First-principles data

* Cs4NaCe3Te8 in R-3m: r2SCAN+rVV10 E_above_hull 60 meV atom⁻¹, cohesive energy per atom 3.78 eV/atom, Fermi-level density of states 0.70 per eV per atom, bare Sommerfeld coefficient 26.4 mJ/(mol K²), crystal density 5.07 g/cm³, formation energy E_f calculated with spin–orbit coupling (SOC) -1.450 eV/atom
* monoclinic Sr3Mg2Bi4 in C2/m, monoclinic: r2SCAN+rVV10 E_above_hull 98 meV atom⁻¹, cohesive energy per atom 2.96 eV/atom, Fermi-level density of states 0.59 per eV per atom, bare Sommerfeld coefficient 12.51 mJ/(mol K²), crystal density 6.39 g/cm³, formation energy E_f calculated with spin–orbit coupling (SOC) -0.777 eV/atom
* rhombohedral VZrCN in R-3m, rhombohedral, on the lattice of VTiCN: PBEsol+DMFT coefficient of the T-linear term in the electronic heat capacity 3.972 mJ/(mol K²)
* Zr3Co2 in Immm: DFT-r2SCAN E_above_hull 141 meV atom⁻¹, cohesive energy per atom 5.42 eV/atom, Fermi-level density of states 0.94 per eV per atom, bare Sommerfeld coefficient 11.00 mJ/(mol K²), crystal density 7.42 g/cm³
* ScMgAu4 in C2/m: DFT-r2SCAN E_above_hull 13 meV atom⁻¹, cohesive energy per atom 3.90 eV/atom, Fermi-level density of states 0.40 per eV per atom, bare Sommerfeld coefficient 5.70 mJ/(mol K²), crystal density 13.17 g/cm³, formation energy E_f calculated with spin–orbit coupling (SOC) -0.673 eV/atom
* Nb6PtAg in Pm-3: PBEsol+DMFT coefficient of the T-linear term in the electronic heat capacity 26.040 mJ/(mol K²)
* rhombohedral Y2O3 in R-3c, rhombohedral: DFT-r2SCAN heat capacity at constant volume (50 K) 13.0 J/(mol K), heat capacity at constant volume (100 K) 41.5 J/(mol K), heat capacity at constant volume (200 K) 83.0 J/(mol K), heat capacity at constant volume (298 K) 101.5 J/(mol K), heat capacity at constant volume (600 K) 118.0 J/(mol K), heat capacity at constant volume (1000 K) 122.0 J/(mol K); vs lab value: Y2O3 (bixbyite, Ia-3): heat capacity 102 J/(mol K) (300 K)
* orthorhombic ZrFeAl in Imma, orthorhombic: DFT-r2SCAN E_above_hull 6 meV atom⁻¹, cohesive energy per atom 5.05 eV/atom, Fermi-level density of states 0.55 per eV per atom, bare Sommerfeld coefficient 3.87 mJ/(mol K²), crystal density 5.95 g/cm³
* trigonal Ti4Si2CN in P-3m1, trigonal: DFT-r2SCAN E_above_hull 67 meV atom⁻¹, cohesive energy per atom 6.14 eV/atom, Fermi-level density of states 0.37 per eV per atom, bare Sommerfeld coefficient 6.96 mJ/(mol K²), crystal density 4.53 g/cm³
* tetragonal MgGa2Te4 in I-4, tetragonal: r2SCAN+rVV10 phonon entropy Sph(50 K) 51.1 J/(mol K), phonon entropy Sph(100 K) 119.7 J/(mol K), phonon entropy Sph(200 K) 219.1 J/(mol K), phonon entropy Sph(298 K) 284.2 J/(mol K), phonon entropy Sph(600 K) 403.2 J/(mol K), phonon entropy Sph(1000 K) 491.4 J/(mol K)
* orthorhombic Ca2SiN2 in Cmce, orthorhombic: DFT-r2SCAN E_above_hull 64 meV atom⁻¹, cohesive energy per atom 4.87 eV/atom, Fermi-level density of states 0.04 per eV per atom, bare Sommerfeld coefficient 0.50 mJ/(mol K²), crystal density 2.99 g/cm³
* orthorhombic MnSbS3 in Pnma, orthorhombic: r2SCAN+rVV10 E_above_hull 6 meV atom⁻¹, cohesive energy per atom 3.71 eV/atom, Fermi-level density of states 0.09 per eV per atom, bare Sommerfeld coefficient 1.10 mJ/(mol K²), crystal density 4.36 g/cm³, formation energy E_f calculated with spin–orbit coupling (SOC) -0.609 eV/atom
* tetragonal CrMoSiO6 in P42nm, tetragonal: r2SCAN+U phonon entropy Sph(50 K) 1.8 J/(mol K), phonon entropy Sph(100 K) 15.3 J/(mol K), phonon entropy Sph(200 K) 61.2 J/(mol K), phonon entropy Sph(298 K) 111.6 J/(mol K), phonon entropy Sph(600 K) 235.8 J/(mol K), phonon entropy Sph(1000 K) 342.9 J/(mol K)
* Mn3Fe3Ga2 in Pmmm: DFT-r2SCAN E_above_hull 35 meV atom⁻¹, cohesive energy per atom 3.78 eV/atom, Fermi-level density of states 0.40 per eV per atom, bare Sommerfeld coefficient 7.60 mJ/(mol K²), crystal density 7.50 g/cm³
* quartz-type AlAsO4: DFT-r2SCAN phonon entropy Sph(50 K) 9.6 J/(mol K), phonon entropy Sph(100 K) 29.4 J/(mol K), phonon entropy Sph(200 K) 69.6 J/(mol K), phonon entropy Sph(298 K) 105.0 J/(mol K), phonon entropy Sph(600 K) 186.6 J/(mol K), phonon entropy Sph(1000 K) 256.8 J/(mol K)
* Ba2La2Se5 in Cmce: r2SCAN+rVV10 phonon entropy Sph(50 K) 58.5 J/(mol K), phonon entropy Sph(100 K) 160.2 J/(mol K), phonon entropy Sph(200 K) 297.9 J/(mol K), phonon entropy Sph(298 K) 383.4 J/(mol K), phonon entropy Sph(600 K) 538.2 J/(mol K), phonon entropy Sph(1000 K) 652.5 J/(mol K)
* orthorhombic TiNb12Al3 in Pmmm, orthorhombic: DFT-r2SCAN E_above_hull 16 meV atom⁻¹, cohesive energy per atom 5.98 eV/atom, Fermi-level density of states 1.17 per eV per atom, bare Sommerfeld coefficient 44.0 mJ/(mol K²), crystal density 7.36 g/cm³
* tetragonal Ca2Ir3AgSn4 in P-4m2, tetragonal: DFT-r2SCAN E_above_hull 93 meV atom⁻¹, cohesive energy per atom 4.57 eV/atom, Fermi-level density of states 0.55 per eV per atom, bare Sommerfeld coefficient 12.9 mJ/(mol K²), crystal density 9.33 g/cm³, formation energy E_f calculated with spin–orbit coupling (SOC) -0.412 eV/atom
* orthorhombic ErCoSi in Pnma, orthorhombic: PBEsol+DMFT at 600 K with a fixed double counting (remark: 4f levels left out) proportion of states on the magnetic ions at the poorer edge of the DMFT band gap, defined as 0 if the gap is absent or set by a broad band 0.00 %, electronic heat capacity coefficient by DMFT 6.72 mJ/(mol K²)
* orthorhombic Sc5Cu2Al4 in Pbam, orthorhombic: DFT-r2SCAN E_above_hull 0.0 meV atom⁻¹, cohesive energy per atom 4.31 eV/atom, Fermi-level density of states 0.58 per eV per atom, bare Sommerfeld coefficient 15.1 mJ/(mol K²), crystal density 3.82 g/cm³
* CsCl-type FeSi: PBEsol+DMFT coefficient of the T-linear term in the electronic heat capacity 1.910 mJ/(mol K²); vs lab value: FeSi (cubic, P213): Sommerfeld coefficient 5.1 mJ/(mol K²) (linear term below 0.1 K, from defect-induced carriers)
* tetragonal TiHfGe in P4/nmm, tetragonal: PBEsol+DMFT coefficient of the T-linear term in the electronic heat capacity 5.859 mJ/(mol K²)
* Na3As-type Li3P: DFT-PBEsol lowest optical phonon frequency at Γ (imaginary shown as negative) 132.1 cm^-1, mean linear thermal expansivity at 300 K 21.14 ×10⁻⁶ K⁻¹, linear thermal expansion coefficient perpendicular to the c axis at 300 K 23.54 ×10⁻⁶ K⁻¹, αc at 300 K 16.33 ×10⁻⁶ K⁻¹, thermodynamic Grüneisen parameter γth at 300 K 1.100, isobaric heat capacity Cp at T = 300 K 84.08 J/(mol K)
* orthorhombic Pd3B in Pnma, orthorhombic: DFT-r2SCAN heat capacity at constant volume (50 K) 26.0 J/(mol K), heat capacity at constant volume (100 K) 56.4 J/(mol K), heat capacity at constant volume (200 K) 80.8 J/(mol K), heat capacity at constant volume (298 K) 90.0 J/(mol K), heat capacity at constant volume (600 K) 97.2 J/(mol K), heat capacity at constant volume (1000 K) 98.8 J/(mol K)
* trigonal CaMnSbO6 in P-31c, trigonal: r2SCAN+U heat capacity at constant volume (50 K) 24.3 J/(mol K), heat capacity at constant volume (100 K) 66.6 J/(mol K), heat capacity at constant volume (200 K) 134.1 J/(mol K), heat capacity at constant volume (298 K) 171.0 J/(mol K), heat capacity at constant volume (600 K) 207.9 J/(mol K), heat capacity at constant volume (1000 K) 218.7 J/(mol K)
* a-S-Sb (46 at.% Sb, balance S): r2SCAN+rVV10 (remark: a learned potential made the glass) phonon entropy Sph (T = 300 K) 4.64 k_B per atom, vibrational zero-point energy 30.4 meV atom⁻¹
* triclinic Eu2FeN3 in P-1, triclinic: DFT-r2SCAN E_above_hull 0.0 meV atom⁻¹, cohesive energy per atom 4.78 eV/atom, Fermi-level density of states 0.62 per eV per atom, bare Sommerfeld coefficient 8.82 mJ/(mol K²), crystal density 7.91 g/cm³
* cubic Sr4Zn6F19 in I23, cubic: DFT-r2SCAN E_above_hull 84 meV atom⁻¹, cohesive energy per atom 4.27 eV/atom, Fermi-level density of states 0.07 per eV per atom, bare Sommerfeld coefficient 4.6 mJ/(mol K²), crystal density 4.85 g/cm³
* rhombohedral Ir2NiAg2 in R-3m, rhombohedral: PBEsol+DMFT coefficient of the T-linear term in the electronic heat capacity 15.185 mJ/(mol K²)
* tetragonal Co2Pt3Ni2 in I4mm, tetragonal: PBEsol+DMFT coefficient of the T-linear term in the electronic heat capacity 127.68 mJ/(mol K²)
* VMnIr6 in P-6m2: DFT-r2SCAN E_above_hull 29 meV atom⁻¹, cohesive energy per atom 6.71 eV/atom, Fermi-level density of states 0.62 per eV per atom, bare Sommerfeld coefficient 11.76 mJ/(mol K²), crystal density 18.89 g/cm³, formation energy E_f calculated with spin–orbit coupling (SOC) -0.375 eV/atom
* orthorhombic Ge(PO4)F in Pnma, orthorhombic: DFT-r2SCAN phonon entropy Sph(50 K) 4.2 J/(mol K), phonon entropy Sph(100 K) 21.0 J/(mol K), phonon entropy Sph(200 K) 63.7 J/(mol K), phonon entropy Sph(298 K) 102.9 J/(mol K), phonon entropy Sph(600 K) 196.7 J/(mol K), phonon entropy Sph(1000 K) 277.9 J/(mol K)